DFT results

PBE run on ordered AlAs₀.₅P₀.₅ [P4̄m2, tetragonal] finished: Γ-point frequency of the computational cell's topmost phonon branch = 402.8 cm^-1, energy of mixing ΔE_mix (reference states: AlAs and AlP, both in space group F4̄3m) = 8.086 meV atom⁻¹
PET-OMAD-S (machine-learned potential) run on Na₂BiSbS₃Se [Imm2, orthorhombic], 1 + 1 superlattice finished: Γ-point frequency of the computational cell's topmost phonon branch = 245.1 cm^-1
PBEsol run on PtAu [P4/mmm, tetragonal] finished: Γ-point frequency of the computational cell's topmost phonon branch = 176.8 cm^-1, mixing energy relative to Pt and Au in the Fm3̄m structure = 79.97 meV atom⁻¹
PBEsol run on half-Heusler LiZnAs finished: Γ-point frequency of the computational cell's topmost phonon branch = 333.2 cm^-1
PET-MAD-S 1.6 (machine-learned potential) run on NaBaInGa₂P₄ [P4̄2m, tetragonal] finished: Γ-point frequency of the computational cell's topmost phonon branch = 420.6 cm^-1
MACE-MPA-0+D3(BJ) (machine-learned potential) run on ordered Sc₀.₅Al₀.₅N [P4/mmm, tetragonal] finished: Γ-point frequency of the computational cell's topmost phonon branch = 578.9 cm^-1, energy of mixing ΔE_mix (reference states: ScN and AlN, both in space group Fm3̄m) = 212.1 meV atom⁻¹